Crystal, Space group, Theory, Remark, σ_abs at the first O K-edge XAS peak (BSE) [Mb]
K4Ti2(O2)2F8·H2O, #15, the Bethe-Salpeter equation for an X-ray absorption spectrum (on r²SCAN's bands), at one of O's 3 sites, 5.76